{"compound": "CO2", "space_group": "Pa-3", "method": "DFT-r2SCAN", "formation energy [eV/atom]": -1.36}
{"compound": "Mg₃BPb", "space_group": "Pm3̄m, no. 221", "method": "DFT (LDA)", "formation energy [eV/atom]": 0.17}
{"compound": "La2ReO5", "space_group": "C2/m", "method": "DFT-r2SCAN", "formation energy [eV/atom]": -3.05}
{"compound": "NaPd₂PtCd₂", "space_group": "P4/mmm, no. 123", "method": "DFT-r2SCAN", "formation energy [eV/atom]": -0.29}
{"compound": "YPdZnSi₂", "space_group": "I4̄m2, no. 119", "method": "DFT-r2SCAN", "formation energy [eV/atom]": -0.78}
{"compound": "Zn₃SeS₂", "space_group": "R3m, no. 160", "method": "DFT-r2SCAN", "formation energy [eV/atom]": -0.93}
{"compound": "HgOs₂O₆", "space_group": "Fd3̄m, no. 227", "method": "DFT-r2SCAN", "formation energy [eV/atom]": -0.88}
{"compound": "AlGa3C2O2", "space_group": "Pm", "method": "PBE+D3(BJ)", "formation energy [eV/atom]": -0.67}
{"compound": "Ta₂NbCN₂", "space_group": "Amm2, no. 38", "method": "PET-OMat-S (machine-learned potential)", "formation energy [eV/atom]": -0.89}
{"compound": "MgSn(BO₃)₂", "space_group": "R3̄c, no. 167", "method": "DFT-r2SCAN", "formation energy [eV/atom]": -2.47}
{"compound": "ordered BaAlGe₀.₅Si₀.₅", "space_group": "Imm2, no. 44", "method": "r2SCAN+rVV10", "formation energy [eV/atom]": -0.44}
{"compound": "Cs2SnCl4", "space_group": "Aea2", "method": "r2SCAN+rVV10", "formation energy [eV/atom]": -1.88}
{"compound": "K₂VO₂F₃", "space_group": "Pnma, no. 62", "method": "r2SCAN+rVV10", "formation energy [eV/atom]": -2.96}
{"compound": "SnSiTe2F2", "space_group": "Pmn21", "method": "PBE+D2", "remark": "doubtful: it includes the strain energy of another functional's geometry", "formation energy [eV/atom]": -1.23}
{"compound": "Cs₂SrBr₄", "space_group": "I4/mmm, no. 139", "method": "r2SCAN+rVV10", "formation energy [eV/atom]": -2.19}
{"compound": "KNbN₂", "space_group": "Pna2₁, no. 33", "method": "DFT-HSE06", "formation energy [eV/atom]": -0.86}
{"compound": "RbKGdTaO₅", "space_group": "P4/nmm, no. 129", "method": "DFT-r2SCAN", "formation energy [eV/atom]": -2.91}
{"compound": "ThAg₂As₂", "space_group": "P3̄m1, no. 164", "method": "DFT-HSE06", "formation energy [eV/atom]": -0.73}
{"compound": "β-iron(II) sulphate", "observed": "FeSO4 (phase not stated): formation enthalpy = -928.4 kJ/mol (298 K)", "method": "r2SCAN+U+rVV10", "formation energy [eV/atom]": -1.63}
{"compound": "ZnCl₂ (zinc(II) chloride)", "space_group": "I4₁/amd, no. 141", "observed": "ZnCl2 (phase not stated): formation enthalpy = -416 kJ/mol (298 K)", "method": "DFT-r2SCAN", "formation energy [eV/atom]": -1.29}
{"compound": "MnFe(CO₃)₂", "space_group": "P2/c, no. 13", "method": "DFT-r2SCAN", "formation energy [eV/atom]": -1.59}
{"compound": "ordered Cd₀.₅Mg₀.₅S₀.₅Se₀.₅", "space_group": "P3m1, no. 156", "method": "DFT-PBEsol", "formation energy [eV/atom]": -0.94}
{"compound": "NiGaF6", "space_group": "P-1", "method": "r2SCAN+U", "formation energy [eV/atom]": -2.35}
{"compound": "BeZnS₂", "space_group": "P6₃mc, no. 186", "method": "revTPSS", "remark": "doubtful: it includes the strain energy of another functional's geometry", "formation energy [eV/atom]": -0.86}
{"compound": "PdRhO₄", "space_group": "P2/m, no. 10", "method": "DFT-r2SCAN", "formation energy [eV/atom]": -0.69}
{"compound": "defect chalcopyrite HgAl₂S₄", "method": "DFT-r2SCAN", "formation energy [eV/atom]": -0.99}
{"compound": "Cs₂Pb₂S₃", "space_group": "Cm, no. 8", "method": "DFT-r2SCAN", "formation energy [eV/atom]": -0.95}
{"compound": "Cd₂Mn₃Te₅", "space_group": "R3m, no. 160", "method": "r2SCAN+rVV10", "formation energy [eV/atom]": -0.47}
{"compound": "Hf5Os4Pd", "space_group": "P4/mmm", "method": "DFT-PBE", "formation energy [eV/atom]": -0.64}
{"compound": "AlBNAs", "space_group": "R3m", "method": "revPBE", "formation energy [eV/atom]": -0.49}
{"compound": "Si₅H₄", "space_group": "Imm2, no. 44", "method": "DFT-r2SCAN", "formation energy [eV/atom]": 0.08}
{"compound": "PbGeAs2", "space_group": "R3m", "method": "PET-OMAD-S (machine-learned potential)", "remark": "doubtful: it includes the strain energy of another functional's geometry", "formation energy [eV/atom]": 0.11}